1. Y₂Ag₃ in I4/mmm: r2SCAN energy above hull 18 meV/atom, cohesive energy 3.67 eV/atom, states at Fermi level 0.63 per eV per atom, unenhanced Sommerfeld coefficient 7.45 mJ/(mol K²), density 7.45 g/cm³
2. Y₆IrSi₂ in P6̄2m: r2SCAN energy above hull 64 meV/atom, cohesive energy 5.24 eV/atom, states at Fermi level 0.55 per eV per atom, unenhanced Sommerfeld coefficient 11.70 mJ/(mol K²), density 5.74 g/cm³, formation energy with spin-orbit coupling -0.667 eV/atom
3. Ti₁₀GaSb₆ in P3̄1m: r2SCAN energy above hull 6 meV/atom, cohesive energy 4.41 eV/atom, states at Fermi level 0.65 per eV per atom, unenhanced Sommerfeld coefficient 26.2 mJ/(mol K²), density 6.81 g/cm³, formation energy with spin-orbit coupling -0.588 eV/atom
4. Pd₂Pt₆Zn in P4₂/mnm: r2SCAN energy above hull 4 meV/atom, cohesive energy 5.06 eV/atom, states at Fermi level 0.93 per eV per atom, unenhanced Sommerfeld coefficient 19.62 mJ/(mol K²), density 17.88 g/cm³, formation energy with spin-orbit coupling -0.186 eV/atom
5. NaPd₂PtSi₂ in Imm2: r2SCAN energy above hull 0.0 meV/atom, cohesive energy 4.72 eV/atom, states at Fermi level 0.22 per eV per atom, unenhanced Sommerfeld coefficient 3.18 mJ/(mol K²), density 8.25 g/cm³, formation energy with spin-orbit coupling -0.656 eV/atom
6. Co₂Pd₈Pt in C2/m: r2SCAN energy above hull 26 meV/atom, cohesive energy 4.38 eV/atom, states at Fermi level 0.91 per eV per atom, unenhanced Sommerfeld coefficient 23.6 mJ/(mol K²), density 12.17 g/cm³, formation energy with spin-orbit coupling -0.017 eV/atom
7. Ta₁₀Nb in C2/m: r2SCAN energy above hull 9 meV/atom, cohesive energy 7.82 eV/atom, states at Fermi level 1.24 per eV per atom, unenhanced Sommerfeld coefficient 32.2 mJ/(mol K²), density 15.91 g/cm³, formation energy with spin-orbit coupling -0.001 eV/atom
8. ZrTi in Pmma: r2SCAN energy above hull 51 meV/atom, cohesive energy 5.14 eV/atom, states at Fermi level 0.90 per eV per atom, unenhanced Sommerfeld coefficient 4.26 mJ/(mol K²), density 5.67 g/cm³